{"compound": "orthorhombic Ba₂AuIn₂", "space_group": "Amm2, #38", "method": "r2SCAN", "Ba-5d N(EF) per eV per Ba atom": 0.52, "Au-5d N(EF) per eV per Au atom": 0.065, "In-5s N(EF) per eV per In atom": 0.027, "In-5p N(EF) per eV per In atom": 0.78}
{"compound": "rhombohedral Sc₈CAs₃S₃", "space_group": "R3̄m, #166", "method": "r2SCAN", "mean atoms-in-molecules (AIM) charge on Sc [e]": 1.60, "mean atoms-in-molecules (AIM) charge on C [e]": -2.30, "mean atoms-in-molecules (AIM) charge on As [e]": -1.86, "mean atoms-in-molecules (AIM) charge on S [e]": -1.64}
{"compound": "Co5Ni", "space_group": "C2/m", "method": "r2SCAN", "density of electronic states at εF [per eV per atom]": 0.86}
{"compound": "monoclinic Ti₃Mn₅Al", "space_group": "C2/m, #12", "system": "double counting: fixed, bands: pbesol, kelvin: 600", "method": "PBEsol+DMFT at 600 K with a fixed double counting", "smaller of the magnetic-ion shares of the valence and conduction band edge states in DMFT, taken as 0 when no gap exists or a wide band sets it [%]": 0.00}
{"compound": "rhombohedral Ca₂SbAt", "space_group": "R3̄m, #166", "method": "r²SCAN+rVV10", "magnitude of e²qQ/h at the Sb site [MHz]": 59.0, "highest pure quadrupole resonance frequency of antimony [MHz]": 17.7, "EFG Vzz (At) [×10²¹ V/m²]": -4.14, "η of the EFG at At": 0.00}
{"compound": "rhombohedral Ru₂CoAl₄", "space_group": "R3̄m, #166", "system": "+2% uniaxial strain parallel to [112̄0]", "method": "PET-OMat-S (machine-learned potential)", "min. optical phonon freq. at Γ (imag. as negative) [cm^-1]": 83.97}
{"compound": "tetragonal YAgZnGa₂", "space_group": "I4̄m2, #119", "method": "r2SCAN", "elastic stiffness C11 [GPa]": 143, "elastic stiffness C12 [GPa]": 45.1, "elastic stiffness C13 [GPa]": 72.8, "elastic stiffness C33 [GPa]": 138, "elastic stiffness C44 [GPa]": 47.7, "elastic stiffness C66 [GPa]": 41.3}
{"compound": "CdTe/ZnMgTe (Zn fraction 0.25) heterostructure, strained to CdTe (110)", "method": "HSE06 with spin–orbit coupling", "conduction band offset of Zn₀.₂₅Mg₀.₇₅Te with respect to CdTe [eV]": 0.691, "valence band offset of CdTe with respect to Zn₀.₂₅Mg₀.₇₅Te [eV]": 0.424, "computed band gap Eg of CdTe [eV]": 1.27, "computed band gap Eg of Zn₀.₂₅Mg₀.₇₅Te [eV]": 2.38}
{"compound": "cubic Fe₇Pt", "space_group": "Im3̄m, #229", "method": "WC", "magnetization M [Bohr magnetons per atom]": 2.3}
{"compound": "Lu(SeO3)F", "space_group": "P21/m", "method": "r2SCAN", "remark": "elastically unstable", "elastic stiffness C44 [GPa]": 19.2, "elastic stiffness C55 [GPa]": 12.8, "elastic stiffness C66 [GPa]": 6.4, "elastic stiffness C15 [GPa]": 3.1, "elastic stiffness C25 [GPa]": -6.9, "elastic stiffness C35 [GPa]": -26.6}
{"compound": "trigonal YAlWO₆", "space_group": "P3̄1c, #163", "system": "calculated at 300 K", "method": "r2SCAN", "percentage ratio of third-order to harmonic forces under classical thermal sampling": 14, "four-phonon scattering as a percentage of all scattering of heat-carrying phonons": 3, "tunnelling contribution as a percentage of thermal conductivity": 6}
{"compound": "tetragonal FeGa₂Se₄", "space_group": "P4̄2m, #111", "method": "r2SCAN", "magnetization M [Bohr magnetons per atom]": 0.0}
{"compound": "cubic ScRhNiCd", "space_group": "F4̄3m, #216", "method": "PET-OMat-S (machine-learned potential)", "formation enthalpy [eV atom⁻¹]": -0.4}
{"compound": "cubic ZrFeZn₄", "space_group": "F4̄3m, #216", "system": "Cr substitutional on Fe, sublattice concentration 1/4", "method": "HSE06", "remark": "doubtful: it includes the strain energy of another functional's geometry", "substitution energy E_sub [eV]": -6.3}
{"compound": "rhombohedral PbSb₂Te₄", "space_group": "R3̄m, #166", "system": "(0001) slab, top layer Te, then Sb, from the bulk band edges", "method": "HSE06", "surface ionization potential (IP) [eV]": 4.9}
{"compound": "monoclinic Na₂Cr₂VSe₆", "space_group": "C2/m, #12", "method": "r2SCAN", "magnetic polarization J [T]": 0.34, "Fermi-level spin polarization [%]": 83}
{"compound": "orthorhombic La₃Au₂N", "space_group": "Cmcm, #63", "method": "r2SCAN", "reflectivity for light of wavelength 450 nm [%]": 23, "reflectivity for light of wavelength 550 nm [%]": 44, "reflectivity for light of wavelength 633 nm [%]": 53, "reflectivity for light of wavelength 650 nm [%]": 54}
{"compound": "monoclinic Hf₂TiC₂", "space_group": "C2/m, #12", "method": "r2SCAN", "EFG Vzz (Ti) [×10²¹ V/m²]": -9.67, "η of the EFG at Ti": 0.82, "magnitude of e²qQ/h at the Ti site [MHz]": 57.8, "highest pure quadrupole resonance frequency of titanium [MHz]": 11.5}
{"compound": "Ni₂SnTe₂", "system": "2D form", "method": "LDA", "DOS within ~0.2 eV of EF [states/eV per atom]": 0.548}
{"compound": "crystalline Nb₃Au in contact with a-Al₂O₃, with 4.5 interfacial O atoms per nm²", "method": "r²SCAN with HSE06 band edges", "remark": "a learned potential made the glass; doubtful", "p-type Schottky barrier [eV]": 3.943}
{"compound": "orthorhombic Tb₂FeC₄", "space_group": "Ibam, #72", "method": "r2SCAN", "modulus of rigidity [GPa]": 69, "elastic modulus [GPa]": 180}
{"compound": "monoclinic RhPdGe₂", "space_group": "P2₁/m, #11", "method": "r2SCAN", "lightness (L*)": 77, "CIELAB red-green coordinate a*": -1, "b* coordinate in CIELAB colour space": 2, "metric chroma C*ab": 2}
{"compound": "orthorhombic Ca₂PtAu", "space_group": "Amm2, #38", "system": "(010) slab, 7.8 Å thin film", "method": "MVS", "computed Eg [eV]": 0.0}
{"compound": "rhombohedral ordered Hf₀.₅Zr₀.₅Cu₃", "space_group": "R3̄, #148", "system": "(112̄0) slab, 7.4 Å thin film", "method": "r2SCAN", "specific surface energy [J m-2]": 1.8}